{"formula": "antifluorite Na2Se", "sg": "Fm-3m", "case": "interstitial Se, in the growth that favours it most", "xc": "r2SCAN+rVV10 with HSE06 band edges", "remark": "further charges may be stable", "formation energy for E_F in the middle of the band gap [eV]": 1.19}
{"formula": "BaZn2As2O8", "sg": "P21/c, No. 14", "case": "substitutional chromium impurity at the zinc site, 4e position (0.08, 0.69, 0.06), grown under conditions most conducive to this defect", "xc": "r2SCAN with HSE06 band edges", "remark": "further charges may be stable", "formation energy for E_F in the middle of the band gap [eV]": 1.36}
{"formula": "LuTlTe2", "sg": "R-3m, No. 166", "case": "substitutional fluorine impurity at the tellurium site, Δμ at the growth limit of lowest defect ΔH_f", "xc": "r2SCAN+rVV10 with HSE06 band edges", "formation energy for E_F in the middle of the band gap [eV]": 1.97}
{"formula": "GaCuOS", "sg": "P21/c, No. 14", "case": "antisite oxygen on the sulfur sublattice, Δμ at the growth limit of lowest defect ΔH_f", "xc": "r2SCAN with HSE06 band edges", "formation energy for E_F in the middle of the band gap [eV]": 1.26}
{"formula": "Zr3Sr2O8", "sg": "C2/m, No. 12", "case": "substitutional chlorine impurity at the oxygen site, 4i site at (0.4, 0, 0.55), under the growth conditions most favorable for the defect", "xc": "r2SCAN with HSE06 band edges", "remark": "further charges may be stable", "formation energy for E_F in the middle of the band gap [eV]": -0.54}